DFT results

| Compound | Symmetry | Theory | Result |
|---|---|---|---|
| SrRuPb2O6 | P21/c | DFT-PBEsol | conventional cell volume (20 atoms) 287.4 Å³ |
| Mn₃ZrS₅ | P2/c | r²SCAN+rVV10 | unit cell volume 1374 Å³; number of atoms in the cell 72; volume per atom 19.08 Å³ |
| YSc₆N₇ | R3̄m | DFT-PBEsol | unit-cell volume (hexagonal axes) 487.9 Å³; number of formula units Z 3 |
| Li₂InPb | Fm3̄m | DFT-r2SCAN | volume of the conventional unit cell (16 atoms) 330.6 Å³ |
| MoCoAs | Pnma | DFT-r2SCAN | cell volume V 159.4 Å³; number of atoms in the cell 12 |
| Ga₂AlP₂As | P3m1 | DFT-r2SCAN | volume of the unit cell (6 atoms) 126.9 Å³; volume per atom 21.15 Å³ |
| GaScAl2O6 | R3 | DFT-PBE | cell volume V (hexagonal axes, 30 atoms) 296.1 Å³ |
| Cs₃Cu₂O₄ | Cmcm | DFT-r2SCAN | cell volume (36 atoms) 730.4 Å³ |
| Eu₄PdCuZn₂ | P6̄m2 | r²SCAN+D3(BJ) | unit-cell volume 222.1 Å³; number of atoms in the cell 8 |
| InSbS4 | P-1 | SevenNet-l3i5 (machine-learned potential) | unit cell volume 596.5 Å³; number of atoms in the cell 24; volume per atom 24.85 Å³ |
| Y₃Mn₂As₂F₇ | Imm2 | r²SCAN+U | unit-cell volume 461.2 Å³; number of atoms in the cell 28 |
| In₂Ga₂AlAs₅ | Imm2 | DFT (LDA) | volume of the unit cell (20 atoms) 486.0 Å³ |
| SnSi₂O₆ | C2 | WC | cell volume (Z = 2) 240.5 Å³ |
| HfTiSnSe₂S₄ | Cm | rev-vdW-DF2 | volume of the unit cell 408.7 Å³; number of formula units Z 2 |
| Ir₂Zn₃Sn | Cmcm | DFT-r2SCAN | volume of the unit cell 425.8 Å³; number of atoms in the cell 24 |
| E-phase TiNiSi | - | DFT-PBE | volume of the conventional unit cell 158.0 Å³; number of atoms in the cell 12 |
| Mo5PtGe2 | I4/mcm | DFT-r2SCAN | cell volume (32 atoms) 491.2 Å³ |
| Re₂C | P6₃/mmc | r²SCAN+D4 | unit-cell volume (Z = 2) 68.76 Å³ |
| L12 ScIn₃ | - | DFT-r2SCAN | unit cell volume (4 atoms) 90.64 Å³ |
| Cu₂HgSnSe₂STe | Cm | HISS | unit cell volume (Z = 2) 399.4 Å³ |
| TiPtAg | I4mm | DFT-PBEsol | unit cell volume (Z = 2) 94.74 Å³; volume per atom 15.79 Å³ |
| Ga₃Al₂Bi₅ | I4̄m2 | DFT-r2SCAN | volume of the unit cell 643.5 Å³; number of formula units Z 2 |
| Cs₄IrO₄ | C2/m | DFT-PBEsol | unit-cell volume 431.4 Å³; number of atoms in the cell 18; volume per atom 23.97 Å³ |
| Y₃GaAlN₅ | I4mm | PET-OMat-S (machine-learned potential) | cell volume V 264.1 Å³; number of atoms in the cell 20 |
| ZrSi2 | I4/mmm | PET-OMat-S (machine-learned potential) | cell volume (6 atoms) 99.02 Å³; volume per atom 16.50 Å³ |
| cubic boron arsenide | - | TPSS | unit cell volume 111.2 Å³; number of atoms in the cell 8 |
| AgInI4 | I-4 | r²SCAN+rVV10 | cell volume 480.1 Å³; number of formula units Z 2; volume per atom 40.01 Å³ |
| PZT 25/75 | I4mm | DFT-r2SCAN | cell volume V (40 atoms) 536.8 Å³; volume per atom 13.42 Å³ |
| Y5NiSe4 | I4/m | DFT-PBEsol | cell volume V 456.0 Å³; number of formula units Z 2 |
| KNa₂Li₂Bi₄ | P4/mmm | r²SCAN+rVV10 | cell volume 479.0 Å³; number of formula units Z 2 |
| HScO₂ | Pa3̄ | DFT-PBEsol | cell volume (16 atoms) 139.1 Å³; volume per atom 8.692 Å³ |
| LiHf₂N₃ | P6₃/mmc | DFT-r2SCAN | unit cell volume (Z = 2) 153.7 Å³ |